[DFT (r2SCAN)] AgMgP2O7 (C2): main component Vzz of the EFG tensor at Ag = -11.3 ×10²¹ V/m², asymmetry parameter of the electric field gradient at Ag = 0.10, main component Vzz of the EFG tensor at Mg = 1.62 ×10²¹ V/m², asymmetry parameter of the electric field gradient at Mg = 0.19, absolute value of the nuclear quadrupole coupling constant of magnesium = 7.79 MHz, max. NQR freq. (Mg) = 2.32 MHz
[r2SCAN+U] Tl4WF7 (C2/m): main component Vzz of the EFG tensor at W = 15.8 ×10²¹ V/m², asymmetry parameter of the electric field gradient at W = 0.75
[DFT (r2SCAN)] Pb3CoLa5 (P63/mcm): main component Vzz of the EFG tensor at Co = 1.71 ×10²¹ V/m², asymmetry parameter of the electric field gradient at Co = 0.00, absolute value of the nuclear quadrupole coupling constant of cobalt = 17.4 MHz, max. NQR freq. (Co) = 3.72 MHz, main component Vzz of the EFG tensor at Pb = 31.1 ×10²¹ V/m², asymmetry parameter of the electric field gradient at Pb = 0.50
[DFT (r2SCAN)] AlMnCo2 (P4/mmm): main component Vzz of the EFG tensor at Co = -1.98 ×10²¹ V/m², asymmetry parameter of the electric field gradient at Co = 0.26, absolute value of the nuclear quadrupole coupling constant of cobalt = 20.1 MHz, max. NQR freq. (Co) = 4.28 MHz, main component Vzz of the EFG tensor at Mn = -0.56 ×10²¹ V/m², asymmetry parameter of the electric field gradient at Mn = 0.00
[DFT (r2SCAN)] SnCa2 (P63/mmc): main component Vzz of the EFG tensor at Sn = 3.79 ×10²¹ V/m², asymmetry parameter of the electric field gradient at Sn = 0.00
[r2SCAN+rVV10] Sn2Rb3I5Br2 (I4/mmm): main component Vzz of the EFG tensor at Sn = -1.10 ×10²¹ V/m², asymmetry parameter of the electric field gradient at Sn = 0.00, main component Vzz of the EFG tensor at Br = 17.3 ×10²¹ V/m², asymmetry parameter of the electric field gradient at Br = 0.00, absolute value of the nuclear quadrupole coupling constant of bromine = 129 MHz, max. NQR freq. (Br) = 64.4 MHz
[r2SCAN+rVV10] RbGaAl2Cl8 (R-3): main component Vzz of the EFG tensor at Rb = -1.95 ×10²¹ V/m², asymmetry parameter of the electric field gradient at Rb = 0.00, absolute value of the nuclear quadrupole coupling constant of rubidium = 6.30 MHz, max. NQR freq. (Rb) = 3.15 MHz, main component Vzz of the EFG tensor at Ga = -0.034 ×10²¹ V/m², asymmetry parameter of the electric field gradient at Ga = 0.00
[DFT (r2SCAN)] Y3Pt8Cu (R3m): main component Vzz of the EFG tensor at Cu = -1.51 ×10²¹ V/m², asymmetry parameter of the electric field gradient at Cu = 0.00, absolute value of the nuclear quadrupole coupling constant of copper = 8.01 MHz, max. NQR freq. (Cu) = 4.01 MHz
[DFT (r2SCAN)] La5Co2Ga (I4/mcm): main component Vzz of the EFG tensor at Co = 3.09 ×10²¹ V/m², asymmetry parameter of the electric field gradient at Co = 0.56, absolute value of the nuclear quadrupole coupling constant of cobalt = 31.4 MHz, max. NQR freq. (Co) = 6.51 MHz, main component Vzz of the EFG tensor at Ga = -1.37 ×10²¹ V/m², asymmetry parameter of the electric field gradient at Ga = 0.00
[DFT (r2SCAN)] Cu4Zr2As5 (I4/mmm): main component Vzz of the EFG tensor at Zr = -0.05 ×10²¹ V/m², asymmetry parameter of the electric field gradient at Zr = 0.00, absolute value of the nuclear quadrupole coupling constant of zirconium = 0.202 MHz, max. NQR freq. (Zr) = 0.061 MHz, main component Vzz of the EFG tensor at Cu = -1.10 ×10²¹ V/m², asymmetry parameter of the electric field gradient at Cu = 0.24
[r2SCAN+rVV10] VTlCsS3 (P-1): main component Vzz of the EFG tensor at V = 6.40 ×10²¹ V/m², asymmetry parameter of the electric field gradient at V = 0.65, absolute value of the nuclear quadrupole coupling constant of vanadium = 8.04 MHz, max. NQR freq. (V) = 1.65 MHz
[r2SCAN+U+rVV10] InMnTbBr6 (P-31c): main component Vzz of the EFG tensor at Mn = -0.37 ×10²¹ V/m², asymmetry parameter of the electric field gradient at Mn = 0.00, absolute value of the nuclear quadrupole coupling constant of manganese = 2.92 MHz, max. NQR freq. (Mn) = 0.877 MHz, main component Vzz of the EFG tensor at In = -0.48 ×10²¹ V/m², asymmetry parameter of the electric field gradient at In = 0.00
[DFT (r2SCAN)] InNbP2O8 (C2/m): main component Vzz of the EFG tensor at In = -3.38 ×10²¹ V/m², asymmetry parameter of the electric field gradient at In = 0.30, absolute value of the nuclear quadrupole coupling constant of indium = 63.1 MHz, max. NQR freq. (In) = 10.4 MHz, main component Vzz of the EFG tensor at Nb = -3.18 ×10²¹ V/m², asymmetry parameter of the electric field gradient at Nb = 0.83
[r2SCAN+rVV10] C17H18O3S (P-1): main component Vzz of the EFG tensor at S = -19.0 ×10²¹ V/m², asymmetry parameter of the electric field gradient at S = 0.28, absolute value of the nuclear quadrupole coupling constant of sulfur = 31.8 MHz, max. NQR freq. (S) = 16.1 MHz
[DFT (r2SCAN)] Ru2Ta2Sc (Cmcm): main component Vzz of the EFG tensor at Sc = 1.55 ×10²¹ V/m², asymmetry parameter of the electric field gradient at Sc = 0.87, absolute value of the nuclear quadrupole coupling constant of scandium = 8.26 MHz, max. NQR freq. (Sc) = 1.63 MHz
[r2SCAN+rVV10] C10H11NO3S (P-1): main component Vzz of the EFG tensor at N = -10.9 ×10²¹ V/m², asymmetry parameter of the electric field gradient at N = 0.15, absolute value of the nuclear quadrupole coupling constant of nitrogen = 5.41 MHz, max. NQR freq. (N) = 4.26 MHz, main component Vzz of the EFG tensor at S = 4.67 ×10²¹ V/m², asymmetry parameter of the electric field gradient at S = 0.35
[r2SCAN+rVV10] C19H16ClNO2 (P-1): main component Vzz of the EFG tensor at N = -9.16 ×10²¹ V/m², asymmetry parameter of the electric field gradient at N = 0.19, absolute value of the nuclear quadrupole coupling constant of nitrogen = 4.53 MHz, max. NQR freq. (N) = 3.61 MHz, main component Vzz of the EFG tensor at Cl = 34.8 ×10²¹ V/m², asymmetry parameter of the electric field gradient at Cl = 0.12
[DFT (r2SCAN)] SnInCa2 (P4/mmm): main component Vzz of the EFG tensor at Ca = -0.84 ×10²¹ V/m², asymmetry parameter of the electric field gradient at Ca = 0.03, absolute value of the nuclear quadrupole coupling constant of calcium = 0.829 MHz, max. NQR freq. (Ca) = 0.178 MHz, main component Vzz of the EFG tensor at In = -16.3 ×10²¹ V/m², asymmetry parameter of the electric field gradient at In = 0.00
[DFT (r2SCAN)] InIr2Ta2 (P4/mbm): main component Vzz of the EFG tensor at Ta = 37.1 ×10²¹ V/m², absolute value of the nuclear quadrupole coupling constant of tantalum = 2847 MHz, max. NQR freq. (Ta) = 609 MHz, main component Vzz of the EFG tensor at In = 0.29 ×10²¹ V/m², asymmetry parameter of the electric field gradient at In = 0.00
[r2SCAN+rVV10] HfIn2I2Br4 (C2/m): main component Vzz of the EFG tensor at Br = 9.53 ×10²¹ V/m², asymmetry parameter of the electric field gradient at Br = 0.25, absolute value of the nuclear quadrupole coupling constant of bromine = 71.2 MHz, max. NQR freq. (Br) = 36.0 MHz
[r2SCAN+rVV10] Sc2HoRb3S6 (C2/m): main component Vzz of the EFG tensor at Sc = 0.53 ×10²¹ V/m², asymmetry parameter of the electric field gradient at Sc = 0.10, absolute value of the nuclear quadrupole coupling constant of scandium = 2.80 MHz, max. NQR freq. (Sc) = 0.600 MHz
[r2SCAN+rVV10] BaAg4Sb3 (P4/mmm): main component Vzz of the EFG tensor at Ba = 0.06 ×10²¹ V/m², asymmetry parameter of the electric field gradient at Ba = 0.00, absolute value of the nuclear quadrupole coupling constant of barium = 0.367 MHz, max. NQR freq. (Ba) = 0.183 MHz, main component Vzz of the EFG tensor at Ag = 1.75 ×10²¹ V/m², asymmetry parameter of the electric field gradient at Ag = 0.39
[DFT (r2SCAN)] Pd5MgSb (P4/mmm): main component Vzz of the EFG tensor at Mg = -0.08 ×10²¹ V/m², asymmetry parameter of the electric field gradient at Mg = 0.00, absolute value of the nuclear quadrupole coupling constant of magnesium = 0.400 MHz, max. NQR freq. (Mg) = 0.120 MHz, main component Vzz of the EFG tensor at Sb = -3.76 ×10²¹ V/m², asymmetry parameter of the electric field gradient at Sb = 0.00
[r2SCAN+U] NiCdGe2O6 (C2/c): main component Vzz of the EFG tensor at Ge = -10.5 ×10²¹ V/m², asymmetry parameter of the electric field gradient at Ge = 0.41, absolute value of the nuclear quadrupole coupling constant of germanium = 49.5 MHz, max. NQR freq. (Ge) = 8.14 MHz
[r2SCAN+U] FeRbTeO6 (P312): main component Vzz of the EFG tensor at Te = 2.85 ×10²¹ V/m², asymmetry parameter of the electric field gradient at Te = 0.00, main component Vzz of the EFG tensor at O = -10.5 ×10²¹ V/m², asymmetry parameter of the electric field gradient at O = 0.83, absolute value of the nuclear quadrupole coupling constant of oxygen = 6.52 MHz, max. NQR freq. (O) = 1.77 MHz
[DFT (r2SCAN)] CrMo2Si (P42/mmc): main component Vzz of the EFG tensor at Mo = -5.83 ×10²¹ V/m², asymmetry parameter of the electric field gradient at Mo = 0.85, absolute value of the nuclear quadrupole coupling constant of molybdenum = 3.10 MHz, max. NQR freq. (Mo) = 0.840 MHz, main component Vzz of the EFG tensor at Cr = 1.82 ×10²¹ V/m², asymmetry parameter of the electric field gradient at Cr = 0.00
[r2SCAN+rVV10] Sr2AcPaSb4 (P2/m): main component Vzz of the EFG tensor at Ac = 6.40 ×10²¹ V/m², asymmetry parameter of the electric field gradient at Ac = 0.58
[DFT (r2SCAN)] CoMnP2 (P21/m): main component Vzz of the EFG tensor at Mn = -3.77 ×10²¹ V/m², asymmetry parameter of the electric field gradient at Mn = 0.66, absolute value of the nuclear quadrupole coupling constant of manganese = 30.1 MHz, max. NQR freq. (Mn) = 8.43 MHz, main component Vzz of the EFG tensor at Co = -1.14 ×10²¹ V/m², asymmetry parameter of the electric field gradient at Co = 0.57
[DFT (r2SCAN)] Ca3CrTa3N8 (R-3m): main component Vzz of the EFG tensor at Ca = -3.52 ×10²¹ V/m², asymmetry parameter of the electric field gradient at Ca = 0.28, absolute value of the nuclear quadrupole coupling constant of calcium = 3.47 MHz, max. NQR freq. (Ca) = 0.738 MHz, main component Vzz of the EFG tensor at Cr = -1.08 ×10²¹ V/m², asymmetry parameter of the electric field gradient at Cr = 0.14
[DFT (r2SCAN)] SrRhTeO6 (P312): main component Vzz of the EFG tensor at Te = 9.11 ×10²¹ V/m², asymmetry parameter of the electric field gradient at Te = 0.17, main component Vzz of the EFG tensor at O = -11.5 ×10²¹ V/m², asymmetry parameter of the electric field gradient at O = 0.74, absolute value of the nuclear quadrupole coupling constant of oxygen = 7.13 MHz, max. NQR freq. (O) = 1.97 MHz
[DFT (r2SCAN)] InCu2Ca (Pnma): main component Vzz of the EFG tensor at Ca = -1.09 ×10²¹ V/m², asymmetry parameter of the electric field gradient at Ca = 0.31, absolute value of the nuclear quadrupole coupling constant of calcium = 1.08 MHz, max. NQR freq. (Ca) = 0.229 MHz, main component Vzz of the EFG tensor at Cu = 4.54 ×10²¹ V/m², asymmetry parameter of the electric field gradient at Cu = 0.78
[DFT (r2SCAN)] PdIr5 (Cmmm): main component Vzz of the EFG tensor at Pd = 0.55 ×10²¹ V/m², absolute value of the nuclear quadrupole coupling constant of palladium = 8.72 MHz, max. NQR freq. (Pd) = 2.59 MHz